| Crystal | Space group | Functional | Remark | Result |
|---|---|---|---|---|
| Hg3Te2S | Cmc21 | r2SCAN+SOC | The undoped crystal's own electrons and holes change the coefficient by 10 μV/K or more up to 10¹⁹ per cm³ at 300 K, up to 10²⁰ at 600 K and up to 10²⁰ at 900 K, and the second set's often at heavier doping and lower temperature too. Those values, of which some even have their sign reversed, hang on the gap, and on giving electrons and holes the same relaxation time. r2SCAN usually makes a gap too narrow | σcc/τ at zero doping and T = 300 K 0.57 ×10¹⁸ per Ω m s; σcc/τ at zero doping and T = 600 K 1.8 ×10¹⁸ per Ω m s; σcc/τ at zero doping and T = 900 K 3.2 ×10¹⁸ per Ω m s |
| CsPbBr3 | P4/mbm | r2SCAN+SOC | - | undoped electrical conductivity over relaxation time along the a axis at 600 K 3.5e-05 ×10¹⁸ per Ω m s; undoped electrical conductivity over relaxation time along the a axis at 900 K 0.0022 ×10¹⁸ per Ω m s; σcc/τ at zero doping and T = 600 K 5.1e-05 ×10¹⁸ per Ω m s; σcc/τ at zero doping and T = 900 K 0.0033 ×10¹⁸ per Ω m s |
| SrNiTeO6 | P312 | r2SCAN+U+SOC | The holes are so heavy that they may hop rather than move in bands, which the calculation assumes | undoped electrical conductivity over relaxation time along the a axis at 900 K 9.1e-05 ×10¹⁸ per Ω m s; σcc/τ at zero doping and T = 900 K 5.3e-05 ×10¹⁸ per Ω m s |
| half-Heusler GaLiSi | - | r2SCAN+SOC | The undoped crystal's own electrons and holes change the coefficient by 10 μV/K or more up to 10¹⁹ per cm³ at 600 K and up to 10²⁰ at 900 K, and the second set's often at heavier doping and lower temperature too. Those values hang on the gap, and on giving electrons and holes the same relaxation time. r2SCAN usually makes a gap too narrow. HSE06 gives these bands a gap of 0.54 eV | σ/τ at zero doping and T = 300 K 0.013 ×10¹⁸ per Ω m s; σ/τ at zero doping and T = 600 K 0.70 ×10¹⁸ per Ω m s; σ/τ at zero doping and T = 900 K 3.3 ×10¹⁸ per Ω m s |